Calculated properties

[r2SCAN] KScP2O7 (P21/c): quadrupole coupling size (Sc) = 8.27 MHz, highest NQR line (Sc) = 1.72 MHz
[r2SCAN+rVV10] CsK2InAs2 (Ibam, no. 72): quadrupole coupling size (K) = 4.70 MHz, highest NQR line (K) = 2.41 MHz, field gradient Vzz (In) = 1.11 ×10²¹ V/m², field gradient's asymmetry (In) = 0.91, quadrupole coupling size (In) = 20.7 MHz, highest NQR line (In) = 3.20 MHz
[r2SCAN] ZrRuRhZn (Pmmm): quadrupole coupling size (Ru) = 98.7 MHz, highest NQR line (Ru) = 29.5 MHz, field gradient Vzz (Rh) = -8.46 ×10²¹ V/m², field gradient's asymmetry (Rh) = 0.15, field gradient Vzz (Zn) = 1.06 ×10²¹ V/m², field gradient's asymmetry (Zn) = 0.78
[r2SCAN+rVV10] C12H16NiO2S8 (P-1, no. 2): quadrupole coupling size (O) = 11.5 MHz, highest NQR line (O) = 3.06 MHz
[r2SCAN+rVV10] RbCeNiSe3 (Cmcm, no. 63): quadrupole coupling size (Ni) = 61.4 MHz, highest NQR line (Ni) = 32.9 MHz
[r2SCAN] EuPd2Cu3 (P6/mmm, no. 191): quadrupole coupling size (Pd) = 111 MHz, highest NQR line (Pd) = 33.2 MHz, field gradient Vzz (Cu) = 5.04 ×10²¹ V/m², field gradient's asymmetry (Cu) = 0.43, quadrupole coupling size (Cu) = 26.8 MHz, highest NQR line (Cu) = 13.8 MHz
[r2SCAN] TiRh3Ge2 (P6_3/mmc, no. 194): quadrupole coupling size (Ge) = 46.2 MHz, highest NQR line (Ge) = 7.70 MHz
[r2SCAN] Ca2IrAl3 (R-3m, no. 166): quadrupole coupling size (Al) = 6.91 MHz, highest NQR line (Al) = 2.07 MHz